Simulation summary

PET-OMAD-S (machine-learned potential) gives GaP in P-6m2 an energy relative to zinc blende of 477.4 meV per atom.